First-principles data

[DFT-r2SCAN] ZrAuAl2 [Cmcm]: unit-cell volume = 284.2 Å³, number of atoms in the cell = 16